At the HSE06+D3 level, TaOAt2 (C2/m) shows a unit-cell volume of 432.3 Å³, a number of formula units Z of 4 and a volume per atom of 27.02 Å³.
At the r2SCAN meta-GGA level, orthorhombic Ag3Cu3Ti4 (Amm2) (remark: not the ground state) shows a volume of the conventional unit cell (Z = 2) of 309.3 Å³.